First-principles data

| Formula | Symmetry | System | Theory | Defect formation energy at the valence band maximum (q = +1) [eV] | Defect formation energy at the valence band maximum (q = 0) [eV] | Defect formation energy at the valence band maximum (q = -1) [eV] |
|---|---|---|---|---|---|---|
| Bi3(TeO6)(BO3) | P63, #173 | Si substituting for B, defect formation energy minimized over growth conditions | r²SCAN with HSE06 band edges | 0.74 | 3.71 | 6.38 |